Computed values

spinel Ag2MoO4
functional: AMSET (on r2SCAN's bands)
electron mobility in the photodiode: 7.3 cm² V⁻¹ s⁻¹
mobility μ_p of holes in the photodiode material: 2.2 cm² V⁻¹ s⁻¹